DFT results

formula	symmetry	functional	result
Ba₂Ga₄SnGe₃	P4̄m2	r²SCAN	mean Bader charge (Ba) 1.27 e; mean Bader charge (Ga) -0.06 e; mean Bader charge (Sn) -0.34 e; mean Bader charge (Ge) -0.65 e
Sc₆Ni₂Ag	Immm	r²SCAN	mean Bader charge (Sc) 1.14 e; mean Bader charge (Ni) -2.19 e; mean Bader charge (Ag) -2.47 e
Ni₆ZnAl	P4/mmm	r²SCAN	mean Bader charge (Ni) -0.40 e; mean Bader charge (Zn) 0.32 e; mean Bader charge (Al) 2.06 e
Rh₂Pt₄Cu₃	C2/m	r²SCAN	mean Bader charge (Rh) 0.02 e; mean Bader charge (Pt) -0.27 e; mean Bader charge (Cu) 0.35 e
V₄Ru₅Pd	P4/mmm	r²SCAN	mean Bader charge (V) 1.15 e; mean Bader charge (Ru) -0.86 e; mean Bader charge (Pd) -0.33 e
LaAuIn₂	Cmcm	r²SCAN	mean Bader charge (La) 1.44 e; mean Bader charge (Au) -1.30 e; mean Bader charge (In) -0.07 e
C5H6AgN3O2	Fdd2	r2SCAN+rVV10	mean Bader charge (Ag) 0.68 e; mean Bader charge (C) 0.73 e; mean Bader charge (O) -0.89 e; mean Bader charge (N) -0.98 e; mean Bader charge (H) 0.06 e
Ti₆Fe₅Pt	Cmmm	r²SCAN	mean Bader charge (Ti) 1.27 e; mean Bader charge (Fe) -1.11 e; mean Bader charge (Pt) -2.11 e